First-principles data

| Compound | Space group | Theory | Formation energy [eV per atom] |
|---|---|---|---|
| Fe2WSi | P3m1 | DFT-r2SCAN | -0.08 |